Calculated properties

GaTlSSe (space group P63mc), +2.4% [11-20] uniaxial strain by r2SCAN+D3(BJ) -> energy relative to the unstrained cell 2.911 meV/atom, uniaxial stress, positive in tension 1.559 GPa
Zn3S2Se (space group I-4m2), -1.5% biaxial strain in the (100) plane by Stillinger-Weber (force field) -> energy relative to the unstrained cell 3.784 meV/atom, mean in-plane stress, positive in tension -1.996 GPa
rock-salt TlCl (space group Fm-3m), +2% biaxial strain in the (110) plane, other dimensions held by GGA-PBEsol -> energy relative to the unstrained cell 3.482 meV/atom, mean in-plane stress, positive in tension 0.928 GPa
ordered Cs0.2K0.8H (space group C2/m), (001) biaxial strain, ε = -1.5% by DFT-LDA -> energy relative to the unstrained cell 1.073 meV/atom, mean in-plane stress, positive in tension -0.542 GPa
Nb4TaHfB8 (space group C2/m), +2.25% biaxial strain in (001), no Poisson relaxation by PET-MAD-S 1.6 (machine-learned potential) -> energy relative to the unstrained cell 19.05 meV/atom, mean in-plane stress, positive in tension 12.46 GPa
Zn2SiO4-III (space group Pnma), -0.5% biaxial strain in the (010) plane by rigid-ion Morse (force field) -> energy relative to the unstrained cell 0.216 meV/atom, mean in-plane stress, positive in tension -0.551 GPa
Li5HF4 (space group R-3m), +1% biaxial strain in the (0001) plane by r²SCAN -> energy relative to the unstrained cell 0.827 meV/atom, mean in-plane stress, positive in tension 1.628 GPa
AgAlS2 (space group R-3m), +2% biaxial strain in the (0001) plane by GGA-PBEsol -> energy relative to the unstrained cell 5.942 meV/atom, mean in-plane stress, positive in tension 2.525 GPa